DFT results

Formula; Symmetry; Theory; Result
lanthanum dititanate (La2Ti2O7); P21; PBE+D3; E_form -3.4 eV per atom
Au1 K1 Se2 Zn1; Cmme; r²SCAN + SOC; "valence-band spin splitting Δ_v 0.00 meV; VB spin-splitting coefficient α 0.00 eV Å; conduction-electron spin splitting 0.00 meV; spin-splitting strength α in the conduction band 0.00 eV Å"